First-principles data

Q: What does r2SCAN+rVV10 give for Ta2AuS6 [C2/m]?
A: The resistivity times mean free path along worst axis is 535 ×10⁻¹⁶ Ω m².